First-principles data

- rock-salt CaO in Fm-3m: HSE12 unit cell volume 109.9 Å³, number of formula units Z 4
- ordered Hf0.5Zr0.5TiN2O in No. 1: PBE volume of the conventional unit cell 117.5 Å³, number of atoms in the cell 10, volume per atom 11.75 Å³
- cesium thorium aluminum silicide CsTh4Al3Si7 in No. 187: r2SCAN cell volume V 347.9 Å³, number of atoms in the cell 15
- KAlTe2 in Immm: HSE06 unit cell volume (Z = 4) 650.2 Å³, volume per atom 40.63 Å³